DFT results

Q: What does r2SCAN meta-GGA give for a monoclinic Co1 Sc2 Si2(010) slab [C2/m] (top layer Co1 Sc2 Si2, then Co1 Sc2 Si2)?
A: The outward relaxation of surface Sc atoms relative to the slab center is -0.08 Å and the outward relaxation of surface Co atoms relative to the slab center is -0.09 Å.

Task: estimate the r2SCAN meta-GGA result for a tetragonal Al2 Pd1 Ru1(100) slab [P4/mmm] (top layer a half layer of RuPd, then 2 Al).
Answer: outward relaxation of surface Ru atoms relative to the slab center -0.12 Å and outward relaxation of surface Pd atoms relative to the slab center -0.21 Å